First-principles data

| Formula | Method | Remark | Result |
|---|---|---|---|
| P42/nmc ZrO2(101) on Cmc21 Ag2GeS3(100) | r2SCAN+rVV10 with HSE06 band edges | - | valence offset (film less substrate) -1.86 eV; conduction offset (film less substrate) 2.21 eV |
| P-4m2 Si3Ge(112) [diamond structure (110)] on F-43m BP(110) | r2SCAN+rVV10 with HSE06 band edges | - | valence offset (film less substrate) 0.21 eV; conduction offset (film less substrate) -0.91 eV |
| film of Cmc21 disilicon dinitride oxide (110) on R3m IGZO(11-20) | r2SCAN+rVV10 with HSE06 band edges | - | valence offset (film less substrate) 0.808 eV; conduction offset (film less substrate) 4.47 eV |
| I41/amd HfSiO4(100) on Fdd2 Au2O3(100) | r2SCAN+rVV10 with HSE06 band edges | - | valence offset (film less substrate) -1.98 eV; conduction offset (film less substrate) 2.81 eV |
| film of Fm-3m strontium sulfide (100) on F-43m boron arsenide (100) | r2SCAN+rVV10 with HSE06 band edges | - | valence offset (film less substrate) -1.75 eV; conduction offset (film less substrate) -0.0912 eV |
| P4/nmm CaHI(001) on R-3m Ba3V2O8(01-12) | r2SCAN+rVV10 with HSE06 band edges | - | valence offset (film less substrate) 0.51 eV; conduction offset (film less substrate) -0.92 eV |
| film of P42/nmc zinc phosphide (101) on F-43m indium phosphide (111)A, lattice match 4 | r2SCAN+rVV10 with HSE06 band edges | - | valence offset (film less substrate) 0.351 eV; conduction offset (film less substrate) 0.140 eV |
| film of P21/m zirconium triselenide (001) on P3121 tellurium(10-10) | r2SCAN+rVV10 with HSE06 band edges | - | valence offset (film less substrate) -0.97 eV; conduction offset (film less substrate) -0.43 eV |
| film of R-3m boron subarsenide (10-11) on F-43m silicon carbide (110) | r2SCAN+rVV10 with HSE06 band edges | - | valence offset (film less substrate) -0.0864 eV; conduction offset (film less substrate) 1.08 eV |
| film of F-43m cadmium sulfide (100) on I-42d cadmium tin phosphide (100), lattice match 2 | r2SCAN+rVV10 with dielectric-dependent hybrid r2SCAN band edges | not checked against measurements | valence offset (film less substrate) -0.95 eV; conduction offset (film less substrate) 0.37 eV |
| film of Pn-3m SiC2N4(100) on I41/a zirconium germanate (001) | r2SCAN+rVV10 with HSE06 band edges | - | valence offset (film less substrate) 1.21 eV; conduction offset (film less substrate) 0.95 eV |
| film of F-43m titanium nickel tin (110) on Cmcm magnesium dititanate (001) | r2SCAN+rVV10 with HSE06 band edges | - | valence offset (film less substrate) 3.56 eV; conduction offset (film less substrate) -0.291 eV |
| film of Pna21 zinc germanium nitride (010) on Cmce phosphorus(010) | r2SCAN+rVV10 with HSE06 band edges | - | valence offset (film less substrate) -2.34 eV; conduction offset (film less substrate) 0.532 eV |
| film of Pbca hafnium oxide (001) on P63mc cadmium sulfide (11-20) | r2SCAN+rVV10 with HSE06 band edges | - | valence offset (film less substrate) -1.67 eV; conduction offset (film less substrate) 2.15 eV |
| film of F-43m aluminum antimonide (110) on I-42d copper indium telluride (110), lattice match 2 | r2SCAN+rVV10 with dielectric-dependent hybrid r2SCAN band edges | this method missed its lab check | valence offset (film less substrate) -0.18 eV; conduction offset (film less substrate) 0.72 eV |
| film of R-3m RbLuS2(0001) on R-3m barium hexafluorosilicate (11-20) | r2SCAN+rVV10 with HSE06 band edges | - | valence offset (film less substrate) 8.19 eV; conduction offset (film less substrate) 1.10 eV |
| I-42d CuBSe2(110) on P21/c La2SiO5(10-1) | r2SCAN+rVV10 with HSE06 band edges | - | valence offset (film less substrate) 1.92 eV; conduction offset (film less substrate) -1.98 eV |
| Pm-3m SrTiO3(100) on P4/nmm SnO(001) | r2SCAN+rVV10 with HSE06 band edges | - | valence offset (film less substrate) -1.83 eV; conduction offset (film less substrate) 1.27 eV |
| film of Fm-3m lead selenide (110) on R-3m RbErS2(10-14) | r2SCAN+rVV10 with HSE06 band edges | 4f levels left out | valence offset (film less substrate) 1.32 eV |
| Pmc21 ScAlN2(110) [wurtzite (10-10)] on R-3m KErS2(10-14) | r2SCAN+rVV10 with HSE06 band edges | 4f levels left out | valence offset (film less substrate) 0.03 eV; conduction offset (film less substrate) 1.05 eV |
| film of Pnnm platinum dioxide (010) on Pnma gadolinium aluminate (001) | r2SCAN+rVV10 with HSE06 band edges | 4f levels left out | valence offset (film less substrate) 1.70 eV; conduction offset (film less substrate) -3.03 eV |
| P-4m2 AlGaAs2(112) [zincblende (110)] on I-42d CdSiAs2(110), fit 3 | HSE06 | not checked against measurements | valence offset (film less substrate) -0.09 eV; conduction offset (film less substrate) 0.22 eV |
| film of P63mc cadmium bromide (0001) [4H polytype] on P-3m1 platinum disulfide (0001), lattice match 2 | r2SCAN+rVV10 with HSE06 band edges | - | valence offset (film less substrate) -2.00 eV; conduction offset (film less substrate) 0.690 eV |
| film of Pbca palladium disulfide (001) on Pm-3m cesium lead chloride (100) | r2SCAN+rVV10 with HSE06 band edges | - | valence offset (film less substrate) -0.53 eV |